DFT results

Q: What does r²SCAN with HSE06 band edges give for a vacant aluminum site (Va_Al) in ZnAlPSe (R3m, rhombohedral) (remark: further charges may be stable)?
A: The ZPL (e⁻ capture at q = +2) is 1.96 eV, the E_rel (e⁻ capture at q = +2) is 0.48 eV, the mean phonon energy E_ph for capture of an electron by the +2 charge state is 26 meV, the classical energy barrier to non-radiative electron capture by the defect in charge state +2 is 1.15 eV, the emission peak energy for radiative electron capture in charge state +2 is 1.49 eV and the spectral width of the emission at T = 300 K (e⁻ capture, initial q = +2) is 0.39 eV.

Q: What does r²SCAN with HSE06 band edges give for chlorine at the oxygen position (Cl_O) in Na₂HgO₂ (I4/mmm, tetragonal)?
A: The zero-phonon energy for hole capture at a centre of charge 0 is 1.88 eV, the lattice relaxation energy for hole capture by the 0 charge state is 1.05 eV, the mean phonon energy E_ph for capture of a hole by the 0 charge state is 27 meV, the classical hole capture barrier (q = 0) is 0.17 eV, the E_em (radiative h⁺ capture, initial charge 0) is 0.83 eV and the photoluminescence linewidth at 300 K for recombination of a valence-band hole with the defect in charge state 0 is 0.57 eV.